Simulation summary

| formula | space group | functional | remark | result |
|---|---|---|---|---|
| CrTeCl | Pmmn, orthorhombic | r²SCAN+rVV10 | the magnetic order is undecided | net magnetic moment 3.1 μB per formula unit |
| CrReO₆ | Fm3̄m, cubic | DFT-r2SCAN | - | magnetic moment 0.00 μB/formula unit |
| ScZr4N5 | I4/m | DFT-r2SCAN | - | net magnetisation per formula unit 0.00 μ_B |
| NpSn₃ | P4/mmm, tetragonal | HISS | - | net magnetic moment 0.00 μB per formula unit |
| CsYFe₄As₄ | P4/mmm, tetragonal | DFT-r2SCAN | - | total magnetic moment 0.00 μB/formula unit |
| (CS₂)(S₁₂) | R3̄m, rhombohedral | r²SCAN+rVV10 | - | magnetic moment 0.00 μB per formula unit |
| RbPdTlH2 | P-6m2 | r²SCAN+rVV10 | - | total magnetic moment 0.00 μB/formula unit |
| Ti5Te4 | I4/m | vdW-DF-cx | - | magnetic moment 0.00 μB per formula unit |
| monoclinic germanium phosphide | C2/m, monoclinic | r²SCAN+rVV10 | - | magnetic moment per formula unit 0.00 μB |
| UWO6 | P21/c | r²SCAN+U | - | net magnetic moment 0.00 μB/formula unit |
| KTi₈Al₂Bi₂N₃ | P4/mmm, tetragonal | DFT-r2SCAN | the magnetic order is undecided | magnetic moment 1.55 μB per formula unit |
| BaTaVO₆ | Pc, monoclinic | DFT-r2SCAN | - | magnetic moment per formula unit 0.00 μB |
| Ga₂HfTe₄ | P3m1, trigonal | r²SCAN+D4 | - | magnetic moment 0.00 μB/formula unit |
| MnAu₂Ga | Fm3̄m, cubic | DFT-HSE06 | another spin order may be lower | net magnetic moment 4.35 μB/formula unit |
| Mg₄Mn₄SnSi₂Ge | I4mm, tetragonal | SCAN | another spin order may be lower | total spin moment 13.99 μB per formula unit |
| MnS2 | R-3m | DFT (LDA) | other calculations of this phase find no net moment | magnetic moment 2.75 μB/formula unit |